DFT results

[r²SCAN] Ni9Pd4SiTe25 (P3): unit cell volume = 929.8 Å³, number of formula units Z = 1
[r²SCAN] Sn3Si2GeN8 (Cm): unit cell volume = 307.5 Å³, number of atoms in the cell = 28
[optB88-vdW] BeZnS2 (P3m1): unit cell volume = 69.52 Å³, number of formula units Z = 1, volume per atom = 17.38 Å³
[HSE] NpP (Fm-3m): unit cell volume (8 atoms) = 180.5 Å³, volume per atom = 22.56 Å³
[r²SCAN] Zr4IrSi4 (C2/m): unit cell volume = 308.7 Å³, number of formula units Z = 2
[PET-OMAD-S (machine-learned potential)] Ta3Si5C8 (P-4): unit cell volume = 188.1 Å³, number of atoms in the cell = 16
[optB88-vdW] SrPdP (P63/mmc): unit cell volume (6 atoms) = 133.4 Å³, volume per atom = 22.23 Å³
[GGA-PBEsol] Ga5N2P3 (Imm2): unit cell volume = 323.4 Å³, number of formula units Z = 2
[GGA-PBE] Na3AlH6 (P21/c): unit cell volume = 229.8 Å³, number of atoms in the cell = 20
[DFT-LDA] Ge2TeSe (Pm): unit cell volume (4 atoms) = 94.62 Å³
[r²SCAN+rVV10] K2CuIn3Se6 (C2/c): unit cell volume (96 atoms) = 2766 Å³, volume per atom = 28.81 Å³
[r²SCAN+rVV10] Pb3CdSe4 (Amm2): unit cell volume (16 atoms) = 439.7 Å³
[r²SCAN+rVV10] Cu3Cd(OH)6Cl2 (R-3m): unit cell volume (hexagonal axes) = 594.0 Å³, number of atoms in the cell = 54
[GGA-PBEsol] Sn2Cd2ZnTe5 (R3m): unit cell volume (hexagonal axes, Z = 3) = 1091 Å³, volume per atom = 36.38 Å³
[GGA-PBEsol] ThOs2B2 (Fddd): unit cell volume (Z = 8) = 595.2 Å³, volume per atom = 14.88 Å³
[HSE] bismuth tetratitanate (C2/c): unit cell volume = 833.0 Å³, number of formula units Z = 4, volume per atom = 12.25 Å³
[r²SCAN] wurtzite aluminum arsenide: unit cell volume (4 atoms) = 91.56 Å³
[HSE] AlCrO3 (R-3): unit cell volume (hexagonal axes, Z = 6) = 271.2 Å³
[HISS] Ag2Ga2SeTe3 (C2): unit cell volume = 463.1 Å³, number of atoms in the cell = 16
[r²SCAN] Ru3Co2 (I4/mmm) (remark: doubtful: it relaxed to a cell whose proportions differ from the given one's by over 8%): unit cell volume = 126.8 Å³, number of atoms in the cell = 10
[vdW-DF3-opt1] LaPd3Si (P4mm): unit cell volume = 92.65 Å³, number of formula units Z = 1
[BEEF-vdW] GaBNAs (P3m1): unit cell volume (4 atoms) = 52.94 Å³, volume per atom = 13.23 Å³
[GGA-PBEsol] B2NP (Pmc21): unit cell volume (Z = 2) = 68.62 Å³, volume per atom = 8.577 Å³
[r²SCAN+U+rVV10] CuNiF6 (R-3): unit cell volume (hexagonal axes, Z = 3) = 260.6 Å³, volume per atom = 10.86 Å³
[GGA-PBE] lutetium tantalate (Cmmm): unit cell volume (12 atoms) = 153.5 Å³
[MACE-MPA-0 (machine-learned potential)] Hf2CrAg (P4/mmm): unit cell volume (4 atoms) = 73.02 Å³
[HSE06+D3] Hf2ZrTiPt4S16 (C2/m): unit cell volume = 984.8 Å³, number of atoms in the cell = 48
[GGA-PBEsol] TaAlCo4Mo2 (P-4m2): unit cell volume (Z = 1) = 101.0 Å³
[HSE] Cd4SSeTe2 (P-42m): unit cell volume = 248.7 Å³, number of atoms in the cell = 8
[MS2] 3R-zirconium dichloride: unit cell volume (hexagonal axes, 9 atoms) = 208.3 Å³
[PET-OMat-S (machine-learned potential)] La3Ni4Ga2 (C2/m): unit cell volume (18 atoms) = 355.9 Å³
[r²SCAN] BaZn2AsSb (P4/nmm): unit cell volume = 244.3 Å³, number of formula units Z = 2